Simulation summary

At the r2SCAN meta-GGA level, Ni2MnIn in Fm-3m shows a cell volume (Z = 4) of 218.9 Å³.
According to r2SCAN meta-GGA, Cs2RbGaF6 in Fm-3m has a cell volume of 767.2 Å³ and a number of atoms in the cell of 40.